Calculated properties

Formula	Space group	Method	Result
Sr2Pd3AuSb4	P-4m2	r2SCAN	electron occupation of the 5p subshell per antimony atom 3.7; Sb 5p-band center vs. EF (occupied states) -3.31 eV
Ir4La2Si3Ta	P-4m2, no. 115	r2SCAN	electron occupation of the 5d subshell per iridium atom 8.0; Ir 5d-band center vs. EF (occupied states) -3.45 eV; electron occupation of the 3p subshell per silicon atom 2.8; Si 3p-band center vs. EF (occupied states) -4.07 eV